r²SCAN predicts that HfZr2Ni2Pd2As4 [Pm] has a resistivity times mean free path along worst axis of 208 ×10⁻¹⁶ Ω m². r²SCAN predicts that VMn3Pd12 [P4/mmm] has a resistivity times mean free path along worst axis of 20.2 ×10⁻¹⁶ Ω m² and a spin polarisation of current of 18 %. r²SCAN gives intermetallic Sc₂Ir₂Ga₃ [C2/m] a resistivity times mean free path along worst axis of 18.6 ×10⁻¹⁶ Ω m². r²SCAN predicts that LaAu3Si2 [C2/m] has a resistivity times mean free path along worst axis of 36.9 ×10⁻¹⁶ Ω m².